{"formula": "chalcopyrite cadmium germanium arsenide", "sg": "I-42d, No. 122", "xc": "r2SCAN", "unit-cell volume (Z = 4) [Å³]": 404.9, "volume per atom [Å³]": 25.31}
{"formula": "thallium tetrathiophosphate (Tl3PS4)", "sg": "Pnma, No. 62", "xc": "revTPSS", "volume of the conventional unit cell (32 atoms) [Å³]": 864.6}